Compound, Space group, Theory, Remark, Magnetic moment per formula unit [μB]
C15 NbCo2, Fd-3m, r2SCAN meta-GGA, -, 3.34
SrMg2(PO4)2, P-3, r2SCAN meta-GGA, -, 0.00
VLiO2, No. 8, r²SCAN+rVV10, the magnetic order is undecided, 0.00
rock salt lithium iodide, -, r²SCAN+rVV10, -, 0.00
Al2MgGeN4, No. 7, r2SCAN meta-GGA, -, 0.00
V3NiSb5, C2/m, r²SCAN+rVV10, -, 0.00
NpScS3, No. 63, r2SCAN meta-GGA, -, 0.00
HfPaFe2O8, No. 119, r²SCAN+U, -, 9.0
ZnCo6Ru, No. 123, r2SCAN meta-GGA, another spin order may be lower, 11.95
lithium hexafluorostannate, No. 162, r2SCAN meta-GGA, -, 0.00
V3Te4, C2/m, DFT (PBE), -, 0.00
W2LuLiO8, No. 13, r²SCANh, -, 0.00